Computed values

Crystal, Space group, Functional, Remark, Result
1T-titanium disulfide, "P-3m1, no. 164", r2SCAN+rVV10, -, net magnetic moment 0.00 μB per formula unit
Ir1 Mn2 Rh1, "I4/mmm, no. 139", PBE, -, M_tot per f.u. 0.00 Bohr magnetons
Co2 Ir1 Mo1, "P4/mmm, no. 123", PBE, another spin order may be lower, net moment 0.78 μB/formula unit
SnO2, Cmmm, HSE06, -, total spin moment 0.00 μB per formula unit